According to r2SCAN, Ba$_6$AmO$_8$ in Fm-3m has a ΔE$_f$ of -2.84 eV atom⁻¹. According to r2SCAN, Sc$_2$MgGaN in P4/mmm has a ΔE$_f$ of -1.08 eV atom⁻¹. According to LDA, Ru2Ge3 in P-4c2 has a ΔE$_f$ of -0.38 eV atom⁻¹. According to rMS-RPBEl, Ba$_2$Cd$_6$BiSb in Amm2 (remark: doubtful: it includes the strain energy of another functional's geometry) has a ΔE$_f$ of -0.44 eV atom⁻¹. At the PBEsol level, Sn2AsTe in R-3m shows a ΔE$_f$ of -0.15 eV atom⁻¹. At the r2SCAN level, IrTa(PO$_4$)$_3$ in P1 shows a ΔE$_f$ of -2.22 eV atom⁻¹. According to PBEsol, Co$_2$Ti$_3$Al$_3$ in P4/mmm has a ΔE$_f$ of -0.47 eV atom⁻¹. At the PBEsol level, CaMgSe$_2$ in R-3m shows a ΔE$_f$ of -1.64 eV atom⁻¹. According to PET-OMat-S+D3(BJ) (machine-learned potential), Sc$_2$S$_2$Se in Immm has a ΔE$_f$ of -1.93 eV atom⁻¹. At the r2SCAN level, Pt$_2$B in P6$_3$/mmc shows a ΔE$_f$ of -0.19 eV atom⁻¹. At the r2SCAN level, Y$_3$Zr$_3$NiTe$_2$ in P-62m shows a ΔE$_f$ of -0.76 eV atom⁻¹. According to r2SCAN, Y2ScAlO6 in P21/c has a ΔE$_f$ of -3.73 eV atom⁻¹. At the MS-B86bl level, In$_5$N$_3$As$_2$ in I4/mmm (remark: doubtful: it includes the strain energy of another functional's geometry) shows a ΔE$_f$ of 0.55 eV atom⁻¹. At the r2SCAN level, Sr2CuSi in R3m shows a ΔE$_f$ of -0.35 eV atom⁻¹. According to r2SCAN, Ti$_2$AgC in P6$_3$/mmc has a ΔE$_f$ of -0.52 eV atom⁻¹. According to r2SCAN, Hf$_2$CoAl$_8$ in P4/mmm has a ΔE$_f$ of -0.43 eV atom⁻¹.